Calculated properties

r²SCAN+rVV10 shifted to the HSE06 gap gives Na2TlPbCl6 [R3] a RI at 589 nm (polarization ⊥ c) of 1.68 and a refractive index along the c axis at 589 nm of 1.61. r²SCAN+rVV10 shifted to the HSE06 gap predicts that AgLuP₂S₆ [#163] has a RI at 589 nm (polarization ⊥ c) of 2.64 and a refractive index along the c axis at 589 nm of 2.36. r²SCAN+rVV10 shifted to the HSE06 gap predicts that C16H17IO3 [P-1] has a RI at 589 nm (vibration direction 50° from a) of 1.63, a refractive index for 589 nm light polarised at an angle of 43° to the b-axis of 1.78 and a n(589 nm) at 27° from c of 1.87. r²SCAN shifted to the HSE06 gap gives SrZnOSe [P63mc] a RI at 589 nm (polarization ⊥ c) of 2.33 and a refractive index along the c axis at 589 nm of 2.12. r²SCAN shifted to the HSE06 gap gives PdAgLa₂O₆ [#2] a RI at 589 nm (vibration direction 41° from a) of 2.73, a n(589 nm) at 39° from c of 3.49 and a n(589 nm) at 51° from c of 3.75. r²SCAN shifted to the HSE06 gap gives TaAgO₃ [#148] a RI at 589 nm (polarization ⊥ c) of 2.17 and a refractive index along the c axis at 589 nm of 2.13. r²SCAN+rVV10 shifted to the HSE06 gap predicts that CdAgCl₄ [#14] has a refractive index for 589 nm light polarised parallel to the b-axis of 1.48, a n(589 nm) at 55° from c of 1.82 and a RI at 589 nm (vibration direction 27° from a) of 2.55. r²SCAN+rVV10 shifted to the HSE06 gap predicts that HgSnSe [R3m] has a RI at 589 nm (polarization ⊥ c) of 3.79 and a refractive index along the c axis at 589 nm of 4.18. r²SCAN+U shifted to the HSE06 gap predicts that CoNa₃O₄ [#42] has a refractive index for 589 nm light polarised parallel to the a-axis of 2.54, a refractive index for 589 nm light polarised parallel to the b-axis of 2.51 and a refractive index along the c axis at 589 nm of 2.04. r²SCAN shifted to the HSE06 gap gives TcNa₂F₇ [#15] a n(589 nm) at 9° from c of 1.57, a refractive index for 589 nm light polarised parallel to the b-axis of 1.60 and a refractive index at 589 nm nearly normal to the bc plane of 1.61. r²SCAN shifted to the HSE06 gap gives CdTlRbF₄ [#107] a RI at 589 nm (polarization ⊥ c) of 1.67 and a refractive index along the c axis at 589 nm of 1.68. r²SCAN shifted to the HSE06 gap predicts that In₆Ba₄O₁₃ [#45] has a refractive index for 589 nm light polarised parallel to the a-axis of 2.07, a refractive index for 589 nm light polarised parallel to the b-axis of 2.14 and a refractive index along the c axis at 589 nm of 2.08.